Calculated properties

| Crystal | Space group | Case | Theory | Remark | Result |
|---|---|---|---|---|---|
| B4O7Pb | Pmn21, no. 31 | Be_B center, site 4b at 0.25 0.82 0.97 | r2SCAN with HSE06 band edges | further charges may be stable | ZPL of the conduction-band-to-defect transition (initial charge state 0) 4.78 eV; E_rel (e⁻ capture at q = 0) 1.20 eV; average phonon energy ⟨ħω⟩ for electron trapping at a defect of charge 0 94 meV; classical barrier for nonradiative electron capture in the 0 charge state 2.67 eV; emission maximum assuming radiative electron capture by a center of charge 0 3.58 eV; emission FWHM at 300 K for electron capture in charge state 0 0.81 eV |
| F2O3WZn | Cmcm, no. 63 | substitutional vanadium on the zinc site | r2SCAN with HSE06 band edges | - | zero-phonon transition energy for hole capture by the q = +1 defect 2.74 eV; relaxation energy E_rel (hole capture, initial charge +1) 1.02 eV; average phonon energy for hole capture in charge state +1 96 meV; lower bound on the Huang–Rhys factor S for hole capture in charge state +1 10.7; luminescence band maximum for radiative capture of a hole by the defect with charge +1 1.72 eV |
| brannerite-type ZnV2O6 | C2/m | F on O's site, site 4i at 0.35 0 0.89 | HSE06 hybrid DFT | - | zero-phonon transition energy for hole capture by the q = 0 defect 2.02 eV; relaxation energy E_rel (hole capture, initial charge 0) 0.86 eV; average phonon energy for hole capture in charge state 0 92 meV; lower bound on the Huang–Rhys factor S for hole capture in charge state 0 9.3; ΔE_b (classical, nonradiative hole capture, q = 0) 0.40 eV; luminescence band maximum for radiative capture of a hole by the defect with charge 0 1.16 eV |
| Br4Li2Mg | Cmmm, no. 65 | Sc_Mg center | r2SCAN with HSE06 band edges | - | zero-phonon transition energy for hole capture by the q = 0 defect 4.09 eV; relaxation energy E_rel (hole capture, initial charge 0) 0.77 eV; average phonon energy for hole capture in charge state 0 26 meV; lower bound on the Huang–Rhys factor S for hole capture in charge state 0 29.1; ΔE_b (classical, nonradiative hole capture, q = 0) 3.58 eV; luminescence band maximum for radiative capture of a hole by the defect with charge 0 3.32 eV |
| ordered Cd0.5Zn0.5S | P-4m2, no. 115 | N_S center | r2SCAN with HSE06 band edges | - | ZPL of the conduction-band-to-defect transition (initial charge state 0) 1.85 eV; average phonon energy ⟨ħω⟩ for electron trapping at a defect of charge 0 34 meV; emission maximum assuming radiative electron capture by a center of charge 0 1.57 eV |
| Bi6O12Te | R-3, no. 148 | Fe_Te center | r2SCAN+rVV10 with HSE06 band edges | further charges may be stable | ZPL of the conduction-band-to-defect transition (initial charge state -2) 2.01 eV; E_rel (e⁻ capture at q = -2) 0.94 eV; average phonon energy ⟨ħω⟩ for electron trapping at a defect of charge -2 58 meV; Huang–Rhys factor S (lower bound, electron capture, q = -2) 16.1 |
| Ba2NdSbO6 | R-3 | N on O's site | r2SCAN with HSE06 band edges | further charges may be stable | ZPL of the conduction-band-to-defect transition (initial charge state 0) 3.41 eV |
| ceria (CeO2) | Fm-3m, no. 225 | Cr_i center | HSE06 hybrid DFT | - | ZPL of the conduction-band-to-defect transition (initial charge state +4) 2.02 eV; E_rel (e⁻ capture at q = +4) 0.98 eV; average phonon energy ⟨ħω⟩ for electron trapping at a defect of charge +4 60 meV; Huang–Rhys factor S (lower bound, electron capture, q = +4) 16.5; classical barrier for nonradiative electron capture in the +4 charge state 0.28 eV; emission maximum assuming radiative electron capture by a center of charge +4 1.05 eV |